Simulation summary

With GGA-PBEsol, we obtain for hcp hafnium a lowest optical phonon at the zone centre (negative if imaginary) of 77.98 cm⁻¹, a resistivity from phonons at 300 K (in the basal plane) of 30.66 μΩ cm, a resistivity from phonons at 300 K (along c) of 27.98 μΩ cm, an electron-phonon coupling constant λ of 0.412 and an electrons' mean free path at 300 K of 5.074 nm. Experiment gives it a resistivity of 32 μΩ cm (hexagonal, single crystal, in the basal plane, 273 K), a resistivity of 32.7 μΩ cm (hexagonal, single crystal, along c, 273 K) and an electron–phonon coupling constant of 0.34 (by McMillan's formula, from Tc and Debye temperature, mu* = 0.13).